Computed values

Q: What does r²SCAN + spin-orbit coupling give for hole transport in cubic CaIn₂O₄ (calcium indium oxide) [Fd-3m]?
A: The Seebeck coefficient at 900 K and a carrier concentration of 1e+18 cm⁻³ is 889 μV/K, the Seebeck coefficient at 900 K and a carrier concentration of 1e+19 cm⁻³ is 691 μV/K, the Seebeck coefficient at 900 K and a carrier concentration of 1e+20 cm⁻³ is 492 μV/K and the Seebeck coefficient at 900 K and a carrier concentration of 1e+21 cm⁻³ is 293 μV/K.

Task: estimate the DFT-r2SCAN result for rhombohedral Sr₂N (distrontium nitride) [R-3m].
Answer: smallest principal value of the phonon-limited resistivity tensor at room temperature 5.79 uOhm cm

Q: What does DD-RSH-CAM give for a substitutional Bi impurity at the Zn site (Bi_Zn) in triclinic KZnB₃O₆ [P-1] (sublattice concentration 1/4) (remark: doubtful: differences from other cells or methods may come from unequal k-meshes, smearings or other settings)?
A: The maximum site-projected spin moment is 0.465 μB.

Task: estimate the DFT-r2SCAN result for orthorhombic CaMgSnO₄ [Imma].
Answer: r2SCAN band gap before spin-orbit correction 3.19 eV